First-principles data

Cu4Si [Imma] was studied in DFT-r2SCAN, where its average atomic basin volume of copper from Bader analysis equals 11.2 Å^3 and its average atomic basin volume of silicon from Bader analysis equals 13.6 Å^3.
P-type conduction in hexagonal CuCaSb [P6₃/mmc, hexagonal] was studied in HSE06 + SOC, where its (PF/τ)_max (300 K) equals 2.1 ×10¹⁰ W/(m K² s), its (PF/τ)_max (600 K) equals 7.8 ×10¹⁰ W/(m K² s) and its (PF/τ)_max (900 K) equals 16 ×10¹⁰ W/(m K² s).
LaNiGa3 [I-4m2] was studied in DFT-r2SCAN, where its Vzz(La) equals 3.17 ×10²¹ V/m², its La-site field-gradient asymmetry parameter equals 0.00, its size of the La NMR quadrupolar coupling CQ equals 15.8 MHz, its highest zero-field quadrupole resonance frequency of the La nuclei equals 3.38 MHz, its Vzz(Ni) equals -0.87 ×10²¹ V/m² and its Ni-site field-gradient asymmetry parameter equals 0.00.
Cr3GeN [P-421m] was studied in DFT-r2SCAN, where its rigidity modulus equals 65.2 GPa, its tensile modulus equals 167 GPa, its transverse contraction ratio equals 0.28, its ρ equals 6.41 g/cm3, its bulk modulus equals 125 GPa and its AU equals 0.35.
Within r²SCAN with HSE06 band edges, an O-site vacancy in rhombohedral AuOF [R-3, rhombohedral] (remark: further charges may be stable) is found to have a zero-phonon line (ZPL) for hole capture at q = -1 of 2.68 eV, a relaxation energy E_rel (hole capture, initial charge -1) of 0.21 eV, a ⟨ħω⟩ (h⁺ capture, initial q = -1) of 41 meV, a classical hole capture barrier (q = -1) of 7.33 eV, a photoluminescence peak energy for radiative recombination of a valence-band hole with the defect in charge state -1 of 2.47 eV and a luminescence band width at 300 K for capture of a hole by the defect with charge -1 of 0.27 eV.
Within DFT-PBEsol, monoclinic strontium tungstate [P2/c, monoclinic] is found to have a theoretical min. direct gap of 3.482 eV.
(NH4)2HPO4 [P21/c] was studied in r²SCAN+rVV10, where its bulk modulus K equals 22 GPa.
monoclinic neodymium metaborate [C2/c, monoclinic] was studied in DFT-r2SCAN (remark: 4f levels left out), where its distance to the convex hull equals 11 meV/atom and its ρ equals 4.46 g/cm3.
Holes in Cu2ZnSiSeS3 [Cm] was studied in r²SCAN + SOC, where its thermoelectric power (TEP) at 900 K with doping of 1e+18 per cubic centimetre equals 778 μV K⁻¹, its thermoelectric power (TEP) at 900 K with doping of 1e+19 per cubic centimetre equals 581 μV K⁻¹, its thermoelectric power (TEP) at 900 K with doping of 1e+20 per cubic centimetre equals 384 μV K⁻¹ and its thermoelectric power (TEP) at 900 K with doping of 1e+21 per cubic centimetre equals 201 μV K⁻¹.
Within DFT-r2SCAN, rhombohedral bismuth scandate [R3c, rhombohedral] is found to have a position of the strongest infrared absorption band of 280 cm⁻¹, a maximum IR mode intensity of 1524 km/mol, an infrared intensity sum of 5915 km/mol and a maximum polar-mode LO frequency ωLO of 631 cm⁻¹.
Within DFT-r2SCAN, Y3TaB7 [Cmcm] is found to have an interband contribution to ε2 at 3 eV of 9.8 and an interband contribution to ε2 at 5 eV of 8.3.
Within DFT-HSE06, monoclinic AgMgS₂O₈ [P2₁/c, monoclinic] is found to have a largest unsigned sphere-projected magnetic moment among silver sites of 0.55 Bohr magnetons.
ZrCuAg2 [Pmm2] was studied in DFT-r2SCAN, where its Drude plasma energy ħΩ_p equals 4.24 eV, its root-mean-square Fermi velocity equals 5.16 ×10⁵ m/s, its resistivity–mean free path product (ρλ) equals 14.6 ×10⁻¹⁶ Ω m², its minimum unscreened plasma frequency equals 2.70 eV, its Drude plasma energy (maximum over directions) equals 5.64 eV and its best-axis ρλ equals 8.78 ×10⁻¹⁶ Ω m².
Ni5InSi [P4/mmm] was studied in DFT-r2SCAN, where its lightness (L*) equals 81, its a* equals 0.00, its CIELAB yellow-blue coordinate b* equals 10 and its C*ab equals 10.
Within DFT-HSE06, BaMgHF3 [Cmcm] is found to have a theoretical energy gap of 6.1 eV.
Within r²SCAN+U shifted to the HSE06 gap, orthorhombic Ce₂BaO₄ [Pnma, orthorhombic] is found to have a theoretical offset of the absorption onset above the band gap of 0.36 eV, a lowest photon energy with direct absorption coefficient α_dir ≥ 10 μm⁻¹ of 6.14 eV, an α_dir(589 nm) of 0.23 per μm and a theoretical maximum power conversion efficiency of a 0.5 μm thick solar cell from direct absorption of 13.1 %.